orthorhombic BeCrLuO4 (space group Pnma)
functional: r2SCAN, for its lowest face
surface energy: 1.85 J/m²
surface ionisation energy of the face: 5.04 eV

brookite (O2Ti)
functional: r2SCAN, for its lowest face
surface energy: 0.87 J/m²
surface ionisation energy of the face: 7.65 eV